{"compound": "CdS (cadmium(II) sulfide)", "space_group": "#63", "method": "rev-vdW-DF2", "volume of the conventional unit cell (8 atoms) [Å³]": 175.2}
{"compound": "BaCuGa2", "space_group": "#63", "method": "r²SCAN+SOC", "volume of the conventional unit cell (16 atoms) [Å³]": 365.2, "volume per atom [Å³]": 22.82}
{"compound": "AlSCl7 (trichlorosulfonium tetrachloroaluminate)", "space_group": "#7", "method": "r²SCAN+rVV10", "volume of the conventional unit cell [Å³]": 487.3, "number of formula units Z": 2}
{"compound": "AuCu2Cl3", "space_group": "#156", "method": "PET-OMAD-S (machine-learned potential)", "volume of the conventional unit cell (Z = 2) [Å³]": 236.2}
{"compound": "CuV2O6 (copper(II) metavanadate)", "space_group": "#60", "method": "r²SCAN+U+rVV10", "volume of the conventional unit cell [Å³]": 355.7, "number of formula units Z": 4}
{"compound": "L10 iron palladium", "method": "MACE-MPA-0 (machine-learned potential)", "volume of the conventional unit cell [Å³]": 28.05, "number of atoms in the cell": 2, "volume per atom [Å³]": 14.02}
{"compound": "RbBaRhF6", "space_group": "F-43m", "method": "r2SCAN", "volume of the conventional unit cell [Å³]": 560.4, "number of formula units Z": 4}
{"compound": "Y3CuAu2Cd2In", "space_group": "#38", "method": "r2SCAN", "volume of the conventional unit cell [Å³]": 394.7, "number of formula units Z": 2}
{"compound": "TaPtAl2", "space_group": "#139", "method": "WC", "volume of the conventional unit cell [Å³]": 124.9, "number of formula units Z": 2}
{"compound": "Mg3LaY2Ag3", "space_group": "#38", "method": "vdW-DF2", "volume of the conventional unit cell (18 atoms) [Å³]": 466.3, "volume per atom [Å³]": 25.90}
{"compound": "HfSbPS6", "space_group": "#2", "method": "r²SCAN+rVV10", "volume of the conventional unit cell (Z = 2) [Å³]": 426.4}
{"compound": "CsKS", "space_group": "#131", "method": "HSE06", "volume of the conventional unit cell (Z = 2) [Å³]": 242.9, "volume per atom [Å³]": 40.48}